{"compound": "Co2BO3F", "space_group": "Pnma", "method": "PBE+U", "unit cell volume (Z = 4) [Å³]": 288.1}
{"compound": "Ni5Pd6Cu", "space_group": "Immm", "method": "r²SCAN", "unit cell volume (24 atoms) [Å³]": 311.3}